Compound	Space group	Theory	Formation energy relative to the convex hull [meV/atom]	Atomisation energy per atom [eV per atom]	DOS at the Fermi level [per eV per atom]	Band-structure Sommerfeld coefficient γ_band [mJ/(mol K²)]	ρ [g/cm³]	Formation energy with SOC [eV per atom]
orthorhombic GaMgSb	No. 62	DFT (r2SCAN)	184	2.52	0.07	0.51	4.87	-0.154